Q: What does r2SCAN give for PtZnAl2 (Cmcm)?
A: The cell volume (Z = 4) is 249.6 Å³ and the volume per atom is 15.60 Å³.

Q: What does SG4 give for Zr4CoNiPt2 (Pm)?
A: The cell volume is 139.4 Å³ and the number of atoms in the cell is 8.

Task: estimate the LDA result for LuCo (Pm-3m).
Answer: cell volume 31.44 Å³, number of atoms in the cell 2 and volume per atom 15.72 Å³

Q: What does mBEEF give for V2Ir3In (P4/mmm)?
A: The cell volume is 85.88 Å³ and the number of formula units Z is 1.

Task: estimate the PET-OMAD-S (machine-learned potential) result for TaIrCo2 (P4/mmm).
Answer: cell volume 50.71 Å³ and number of atoms in the cell 4

Task: estimate the r2SCAN result for LiYRh3Ir (R3m).
Answer: cell volume (hexagonal axes, 18 atoms) 298.8 Å³

Task: estimate the r2SCAN result for Ti5Zn2Al (I4/mmm).
Answer: cell volume 254.2 Å³ and number of atoms in the cell 16

Q: What does PBEsol give for Hg2SnSiP4 (Aem2)?
A: The cell volume is 735.6 Å³ and the number of atoms in the cell is 32.

Task: estimate the GFN1-xTB (tight binding) result for NbMoS2Se2 (P3m1).
Answer: cell volume 105.9 Å³ and number of atoms in the cell 6

Task: estimate the PET-OMat-S (machine-learned potential) result for CePt (Cmcm).
Answer: cell volume (8 atoms) 188.8 Å³ and volume per atom 23.61 Å³

Q: What does PET-OMat-S (machine-learned potential) give for YPtMn (Pmma) (remark: not the ground state; doubtful: it relaxed to a cell whose proportions differ from the given one's by over 8%)?
A: The cell volume (6 atoms) is 122.6 Å³.

Q: What does r2SCAN+rVV10 give for Sr7Au3 (P63mc)?
A: The cell volume is 753.4 Å³ and the number of atoms in the cell is 20.